DFT results

formula; space group; functional; electronic specific-heat coefficient γ [mJ/(mol K²)]
CuTi2Te4; C2/m, monoclinic; PBEsol+DMFT; 17.066